At the r²SCAN level, V3Zn2N (P4_132, cubic) shows a states at the Fermi level per eV per atom of its element (V 3d) of 0.48, a states at the Fermi level per eV per atom of its element (Zn 3d) of 0.012 and a states at the Fermi level per eV per atom of its element (N 2p) of 0.028. According to r2SCAN+rVV10, Ba6RhPt (Amm2, orthorhombic) has a plasma frequency of 1.91 eV, a rms Fermi velocity of 2.77 ×10⁵ m/s, a resistivity times mean free path of 41.3 ×10⁻¹⁶ Ω m², a lowest plasma frequency of 1.60 eV, a highest plasma frequency of 2.15 eV and a resistivity times mean free path along best axis of 32.5 ×10⁻¹⁶ Ω m². At the r²SCAN level, BaYAgS3 (Cmcm, orthorhombic) (300 K) shows a lattice thermal conductivity (a) of 2.9 W/(m K), a lattice thermal conductivity (b) of 1.3 W/(m K) and a lattice thermal conductivity (c) of 1.6 W/(m K). According to r²SCAN, Ag8In3 (C2/m, monoclinic) has an elastic constant (C44) of 38.8 GPa, an elastic constant (C55) of 20.0 GPa, an elastic constant (C66) of 39.8 GPa, an elastic constant (C15) of -16.6 GPa, an elastic constant (C25) of 1.6 GPa and an elastic constant (C35) of 14.8 GPa. According to r²SCAN, the (110) surface of Ca2Ge3O8 (C2/m) (ending in O over O and CaGe) has an outer atoms move out from slab middle (O) of 0.37 Å. At the HSE level, a (10-10)-oriented surface of 3R β-copper(I) thiocyanate (R3m, rhombohedral) (terminated by CuSCN over CuSCN, from the bulk band edges) shows a surface electron affinity of 2.2 eV. At the GGA-PBEsol level, vanadium-site zirconium in V4Co5Sb5 (I-4, tetragonal) (1/8 substitution) shows a substitution energy of -0.5 eV. According to r²SCAN, Y5In3Al (P6_3/mcm, hexagonal) has a volume of 27 Å³/atom. According to r2SCAN+rVV10, a (211)-oriented surface of In2SiPo (I-42d, tetragonal) has a surface energy of 0.6 J/m2. At the HSE level, Ba4MgIn (P4/mmm, tetragonal) (remark: doubtful) shows a density of states within about 0.2 eV of the Fermi level of 0.655 states/eV per atom. At the SevenNet-0+D3(BJ) (machine-learned potential) level, ScZr2NbO8 (I-4) shows a volume of 11 Å³/atom. At the HSE level, Gd2OSeF2 (P6_3/m, hexagonal) shows a calculated least direct gap of 3.77 eV. According to r²SCAN, Ir3Se2Te4 (C2/m) (+1.5% uniaxial strain along [100]) has a density of states within about 0.2 eV of the Fermi level of 0.176 states/eV per atom, an energy relative to the unstrained cell of 2.796 meV/atom and a uniaxial stress, positive in tension of 2.661 GPa. At the r2SCAN+rVV10 level, La4Y3MgTe8 (R-3m) shows a mean Bader basin volume (La) of 25.3 Å³, a mean Bader basin volume (Y) of 17.1 Å³, a mean Bader basin volume (Mg) of 6.9 Å³ and a mean Bader basin volume (Te) of 42.0 Å³. At the r²SCAN level, Pt5PbSi (P4/mmm) shows a field gradient Vzz (Pb) of 13.7 ×10²¹ V/m², a field gradient's asymmetry (Pb) of 0.00 and a field gradient's asymmetry (Si) of 0.00. At the AM05 level, Ni3In2Sn (P6/mmm, hexagonal) shows a density of states within about 0.2 eV of the Fermi level of 0.537 states/eV per atom.